formula  symmetry  theory  DOS effective mass md* of the conduction band [m0]  effective density of states in the conduction band at room temperature [per cm³]  energy offset of the second conduction band from the first [eV]  hole mass [m0]  mh* (DOS) [m0]  NV (300 K) [per cm³]
Be3AlH9  Cc  DFT-r2SCAN  0.62  1.2e+19  0.71  2.1  3.4  1.6e+20
Na₃LiTi₂F₁₂  P-42₁c  DFT-r2SCAN  22  2.6e+21  0.00  45  32  4.5e+21